- CuGd₂RbSe₄ (space group Cmcm), T/K = 300: r2SCAN+rVV10 median heat-carrier MFP 34 nm, median vg (heat carriers) 1.8 km/s, thermal-conductivity-weighted median phonon lifetime 17 ps
- CaO₆W₂ (space group Pnma): HSE06 crystal density 7.27 g/cm^3
- B₂MnO₆Sn₂ (space group C2/m): r2SCAN+U+rVV10 manganese phonon band centre 188 1/cm, tin phonon band centre 117 1/cm, boron phonon band centre 877 1/cm, oxygen phonon band centre 473 1/cm
- UO2Cl2 (space group Pnma): r2SCAN bulk elastic modulus 28 GPa
- K₇NbO₂₄S₆ (space group R-3): r2SCAN shifted to the HSE06 gap direct-transition absorption onset at α = 1 × 10⁴ cm⁻¹ 4.51 eV, calculated E_onset − Eg 0.01 eV, direct-transition absorption onset at α = 10 × 10⁴ cm⁻¹ 4.82 eV, α_dir(589 nm) 0.00 per μm, photovoltaic efficiency limit of a 0.5 μm film from direct optical transitions 0.0 %
- Br₁₂MnSn₅ (space group C2/m): r2SCAN+U+rVV10 electron effective mass along the a axis 0.35 m0, effective mass of electrons along the crystallographic b axis 0.35 m0
- Br₇Ta₃ (space group Cmce): r2SCAN+rVV10 ratio of bulk modulus to shear modulus 1.28, longitudinal wave velocity 2.54 km/s, transverse elastic wave velocity vt 1.57 km/s, Debye-averaged speed of sound 1.73 km/s, Debye temperature TD 172 K, minimal lattice thermal conductivity (k_min) 0.35 W m-1 K-1
- Cl₆Na₂V (space group P2₁/c): r2SCAN+U calculated minimum direct band gap 1.20 eV
- Al₅Cu₃ (space group Fmm2): LDA density of states within about 0.2 eV of the Fermi energy 0.324 states/eV per atom
- AgAl₂ (space group P4/nmm): r2SCAN worst-axis ρ0λ 17.0 ×10⁻¹⁶ Ω m²
- NiO₆SiW (space group Pna2₁): r2SCAN+U volume per atom 11.0 A^3/atom
- Sc2Pd2Ga3Ge (space group Cm): r2SCAN (remark: metallic, and in good metals electrons carry most of the heat) ratio of bulk modulus to shear modulus 2.00, longitudinal wave velocity 5.26 km/s, transverse elastic wave velocity vt 2.88 km/s, Debye-averaged speed of sound 3.21 km/s, Debye temperature TD 373 K, minimal lattice thermal conductivity (k_min) 0.94 W m-1 K-1